BaGe2 in Cmmm / SOGGA / unit cell volume (6 atoms) 160.4 Å³
Sc2Au3P4 in C2/m / r2SCAN+rVV10 / unit cell volume 308.2 Å³ / number of atoms in the cell 18
CsKHfF6 in P312 / r2SCAN+D3(BJ) / unit cell volume (Z = 1) 202.4 Å³ / volume per atom 22.49 Å³
Pb3Zr2TiO9 in Cm / r²SCAN / unit cell volume 420.9 Å³ / number of formula units Z 2
Sc15VRu8OsPt7 in Cm / r²SCAN / unit cell volume 1060 Å³ / number of formula units Z 2
Ag24TcP7Te32 in P1 / r2SCAN+rVV10 / unit cell volume (64 atoms) 1850 Å³
CdCl2-type CoCl2 / revPBE (remark: it relaxed far from the starting structure) / unit cell volume (hexagonal axes, 9 atoms) 266.7 Å³
Co2PdSi6 in P-3m1 / PBE / unit cell volume (9 atoms) 124.9 Å³ / volume per atom 13.88 Å³
KV2O4(IO3)3 in Ima2 / vdW-DF-cx / unit cell volume (Z = 4) 1100 Å³
Ga3SeS3 in I-43m / r²SCAN / unit cell volume (56 atoms) 1065 Å³ / volume per atom 19.01 Å³
Cu2CeYSe4 in C2/m / PBEsol / unit cell volume 371.1 Å³ / number of atoms in the cell 16 / volume per atom 23.19 Å³
Al2NP in P3m1 / LDA / unit cell volume 58.33 Å³ / number of formula units Z 1
NiIr2Cu21 in P2/m / HSE06 / unit cell volume 290.9 Å³ / number of formula units Z 1
Nb3Ge in P4_2/n / r2SCAN+rVV10 / unit cell volume 555.5 Å³ / number of atoms in the cell 32
CaMgS2 in Pmmn / LDA / unit cell volume (Z = 2) 163.6 Å³ / volume per atom 20.45 Å³
L12 TaIr3 in Pm-3m / PBE / unit cell volume 59.84 Å³ / number of atoms in the cell 4
CoFeVO4 in Imma / r2SCAN+U / unit cell volume (Z = 4) 300.7 Å³ / volume per atom 10.74 Å³
RbAlF4 in P4/mbm / PET-OMat-S+D3(BJ) (machine-learned potential) / unit cell volume (12 atoms) 169.0 Å³ / volume per atom 14.08 Å³
InAl3As4 in Pmm2 / GFN1-xTB (tight binding) / unit cell volume 180.7 Å³ / number of formula units Z 1 / volume per atom 22.59 Å³
NaSnF3 in R3m / r²SCAN / unit cell volume (hexagonal axes, 15 atoms) 264.3 Å³
fcc Ir in Fm-3m / AM05 / unit cell volume (4 atoms) 55.93 Å³
CdBe4Te5 in P-4m2 / r2SCAN+rVV10 / unit cell volume (Z = 2) 493.8 Å³ / volume per atom 24.69 Å³
FePdNi4 in C2/m / PBEsol / unit cell volume (12 atoms) 135.6 Å³
TaMoC2 in P-6m2 / HSEsol / unit cell volume 42.27 Å³ / number of formula units Z 1